DFT results

Crystal, Symmetry, System, Method, "a* (+ red, − green)", b* (yellowness/blueness), Chroma, α_sol (flat surface) [%], Visible light transmittance of a film 10 nm thick [%], Width of the hyperbolic energy window [eV]
Rb₃Ga₂As₂, Immm, "wavelength: 1550, thickness: 10", DFT (r2SCAN), 0.00, 1, 1, 75, 57, 0.43
In₆SnO₇(OH)₇, P1, "wavelength: 633, thickness: 10", DFT (r2SCAN), -4, -13, 13, 71, 98, 0.03